We ran r²SCAN on a TbCoSi$_{2}$(131) slab (Cmcm) (remark: on (131), with the saddle 0.31 eV below the gas) and found that its barrier to splitting gaseous NH3 in r2SCAN is 0.00 eV. We ran r²SCAN on an α-titanium(0001) slab (P6$_{3}$/mmc) (remark: on (0001), with the saddle 0.60 eV below the gas) and found that its barrier to splitting gaseous NH3 in r2SCAN is 0.00 eV.